First-principles data

Within optB86b-vdW, K2Mn(SO4)2·2H2O [P-1] is found to have a ΔH$_{f}$ of -1.6 eV/atom. Experimentally, K2Mn(SO4)2(H2O)2 (phase not stated) has a formation enthalpy of -743.7 kcal/mol (298 K). Within r²SCAN+rVV10, SnLa$_{2}$Te$_{5}$ [Pbam, No. 55] is found to have a ΔH$_{f}$ of -1.3 eV/atom.